Q: What does r2SCAN, for the best-conducting or the mean polarisation give for AgBaO₂ (space group P4/mmm)?
A: The photon energy at which transitions between bands give an ε2 of 1 for the best-conducting or the mean polarisation is 1.45 eV and the energy of the lowest plasmon for the best-conducting or the mean polarisation is 2.36 eV.